Calculated properties

wurtzite GaN (P6_3mc), defect pair of Ca replacing Ga and a missing Ga atom / HSE06 (remark: Ca_Ga–v_Ga(-4) may not be converged; Ca_Ga–v_Ga can rearrange into a lower defect) / transition level (4-/3-) above Ev 2.76 eV / transition level (4-/3-) below Ec 0.44 eV